Calculated properties

| compound | symmetry | case | functional | result |
|---|---|---|---|---|
| Ca4P2Te | I-42d | mobile holes (h⁺) | r2SCAN with spin–orbit coupling | maximum power factor divided by relaxation time at 300 K 4.7 ×10¹⁰ W/(m K² s); maximum power factor divided by relaxation time at 600 K 14 ×10¹⁰ W/(m K² s); maximum power factor divided by relaxation time at 900 K 24 ×10¹⁰ W/(m K² s) |
| AgRh2Gd3 | P4/mmm | - | DFT-r2SCAN | occupation n_4d per Ag atom 9.7; E_F-referenced center of mass of the occupied Ag 4d partial DOS -5.29 eV |
| La2Se3 (lanthanum(III) selenide) | Pnma | hydrogen at an interstitial site (H_i) | r2SCAN, against HSE06's band edges | donor level below the CBM 0.45 eV; acceptor CTL w.r.t. VBM 0.89 eV; trap depth of the deepest defect level, relative to the nearest band edge 0.45 eV; formation energy of H_i⁺ at the VBM 0.44 eV |
| ZrUK2S4 | P2/m | - | DFT-r2SCAN | electronic density of states N(E_F) with SO coupling 0.50 per eV per atom |
| La2Ni4Sb2CN | C2/m | - | HSE03 | average DOS within approximately ±0.2 eV of the Fermi level 0.443 states/eV per atom |
| AlCoIrMn | F-43m | (110) facet, 4.1 Å slab | DFT-HSE06 | average DOS within approximately ±0.2 eV of the Fermi level 0.247 states/eV per atom; maximum atom-resolved spin moment 4.070 μ_B |
| Al2TbGe2 | P-3m1 | - | DFT-r2SCAN | plasma frequency ω_p 4.87 eV; root-mean-square Fermi velocity 8.25 ×10⁵ m/s; ρ·λ 18.0 ×10⁻¹⁶ Ω m²; plasma frequency along the direction where it is lowest 1.89 eV; maximum plasma energy ħω_p 5.82 eV; ρλ along the most favorable axis 12.9 ×10⁻¹⁶ Ω m² |
| PtNi2Sb6 | P-31m | - | DFT-r2SCAN | Im ε_inter at ħω = 0.5 eV 25; Im ε_inter at ħω = 0.75 eV 31; Im ε_inter at ħω = 1 eV 38; Im ε_inter at ħω = 1.25 eV 35; Im ε_inter at ħω = 1.5 eV 46; Im ε_inter at ħω = 2 eV 44 |
| La2BaTe4 | Cmcm | (001) facet, BaTe-terminated, with Te beneath, from the bulk band edges | r2SCAN+rVV10 | E_vac − E_CBM 4.05 eV |
| InGeTaS5 | P-1 | - | DFT-r2SCAN | stiffness coefficient c44 17.3 GPa; stiffness coefficient c55 16.6 GPa; stiffness coefficient c66 11.0 GPa; stiffness coefficient c14 -2.9 GPa; stiffness coefficient c15 -5.2 GPa; stiffness coefficient c16 1.2 GPa |
| Cs5Te3 | I4/m | - | G0W0 from r2SCAN, with spin-orbit coupling where it matters, averaged at 300 K, over all directions | direction-averaged hole mass from G0W0 7.509 m_0 |
| SnInTlBr4 | Cmcm | - | r2SCAN+rVV10 | principal EFG component V_zz at the Tl site -14.8 ×10²¹ V/m²; thallium electric field gradient (EFG) asymmetry parameter 0.00; principal EFG component V_zz at the In site -12.4 ×10²¹ V/m²; indium electric field gradient (EFG) asymmetry parameter 0.01; magnitude of C_Q(In) 231 MHz; highest ν_NQR(In) 38.4 MHz |
| AgSrP | P63/mmc | - | HSE06 with spin–orbit coupling | intrinsic σ/τ at 600 K 0.0012 ×10¹⁸ per Ω m s; intrinsic σ/τ at 900 K 0.049 ×10¹⁸ per Ω m s |
| SrBi6O4(PO4)4 | P-1 | Sn on Bi's site, site 2i at 0.19 0.7 0.67 | DFT-HSE06 | (-/+) level relative to the valence band maximum 2.37 eV; (-/+) level's depth below the conduction band minimum 2.56 eV |
| RbPbBr3 | Cmcm | - | r2SCAN+rVV10 shifted to the HSE06 gap | absorption threshold for vertical transitions at α = 1 μm⁻¹ 3.70 eV; calculated absorption onset relative to the band gap 0.15 eV; absorption threshold for vertical transitions at α = 10 μm⁻¹ 4.02 eV; absorption coefficient at 589 nm from direct transitions 0.00 per μm; ideal solar cell efficiency for a 0.5 μm thick absorber with direct absorption only 0.5 % |
| Ti2Ni9Ir | C2/m | - | DFT-r2SCAN | plasma frequency ω_p 2.87 eV; root-mean-square Fermi velocity 2.05 ×10⁵ m/s; ρ·λ 14.2 ×10⁻¹⁶ Ω m²; plasma frequency along the direction where it is lowest 2.43 eV; maximum plasma energy ħω_p 3.32 eV; ρλ along the most favorable axis 11.2 ×10⁻¹⁶ Ω m² |